Calculated properties

Within r²SCAN, Ti₂Sc₂O₇ (#227) is found to have a net magnetic moment of 0.00 μB/formula unit.
Zn₃CdAs₄O₁₄ (#4) was studied in r²SCAN, where its M_tot per f.u. equals 0.00 μB.
Within r²SCAN, SrCa2SiO5 (R3m) is found to have a net moment of 0.00 μB/formula unit.
cubic SnNb₃ was studied in LDA, where its net moment per formula unit equals 0.00 μB.
Within r2SCANh, Cr23C6 (Fm-3m) is found to have a total moment μ_tot of 4.01 μB per formula unit.
skutterudite Ir₂Sn₃Te₃ (#148) was studied in r²SCAN, where its total spin moment equals 0.00 μB per formula unit.
NaBrF₂ (#119) was studied in r²SCAN, where its magnetic moment equals 0.00 μB/formula unit.
CuZrF6 (R-3) was studied in rev-vdW-DF2 (remark: another spin order may be lower), where its total magnetic moment per formula unit equals 1.00 μB.
Within r²SCAN, Si₂As₂H₇ (#14) is found to have a net magnetic moment of 0.00 μB per formula unit.
ScMgAg (P-62m) was studied in GGA-PBE, where its total moment μ_tot equals 0.00 μB per formula unit.
Within LDA, GdTlS2 (R-3m) (remark: other calculations of this phase find no net moment) is found to have a magnetic moment per formula unit of 7.0 μB.
Within r²SCAN, Ca₂Ba₃Si₂N₆ (#15) is found to have a net moment per formula unit of 0.00 μB.
Cu₂KSe₂ (#139) was studied in r2SCAN+rVV10, where its magnetic moment per formula unit equals 0.00 μB.
V₂KCs₃F₁₂ (#115) was studied in PBE+U (remark: another spin order may be lower), where its magnetic moment equals 2.00 μB/formula unit.
Within r²SCAN, MnMgRbSb₂ (#119) is found to have a magnetic moment of 4.0 μB per formula unit.
Hf₃GeO₈ (#3) was studied in GGA-PBE, where its magnetic moment equals 0.00 μB per formula unit.
Within r²SCAN, WLa₂O₅ (#87) is found to have a magnetic moment of 0.00 μB/formula unit.
Within r2SCAN+rVV10, Bi₃Sr (#221) is found to have a total moment μ_tot of 0.00 μB per formula unit.
Within r²SCAN, Pt₃CaO₆ (#65) is found to have a total moment μ_tot of 0.00 μB per formula unit.
Within LDA, Co3Zn (P-6m2) (remark: another spin order may be lower) is found to have a magnetic moment per formula unit of 4.07 μB.
Within r²SCAN, SnNi₃P₂ (#36) is found to have a total spin moment of 0.00 μB/formula unit.
Ni₃Pd₂Co₂ (#8) was studied in HSE (remark: doubtful: the cell isn't fully relaxed; another spin order may be lower), where its magnetic moment equals 7.63 μB per formula unit.
MnPdHf (#107) was studied in r²SCAN, where its magnetic moment equals 0.00 μB/formula unit.
Within r2SCAN+U, Pb2V3O9 (P1) is found to have a magnetic moment per formula unit of 0.00 μB.
WPd2 (Immm) was studied in r²SCAN, where its total magnetic moment equals 0.00 μB/formula unit.
Within r²SCAN, Bi₂LuO₄I (#123) is found to have a total magnetic moment per formula unit of 0.00 μB.
PaOF₃ (#10) was studied in r2SCAN+rVV10, where its net moment per formula unit equals 0.00 μB.
NaCON (R-3c) was studied in r²SCAN, where its total moment μ_tot equals 0.00 μB per formula unit.
Within r²SCAN, RhNiMg₂ (#225) is found to have a total spin moment per formula unit of 0.00 μB.
Within r2SCAN+U, In₂CuO₄ (#74) is found to have a total spin moment of 0.00 μB per formula unit.
CuMnLi₃As₂ (#25) was studied in r²SCAN, where its magnetic moment per formula unit equals 0.00 μB.
NbVO₄ (#65) was studied in r²SCAN (remark: other calculations of this phase find no net moment), where its magnetic moment per formula unit equals 1.93 μB.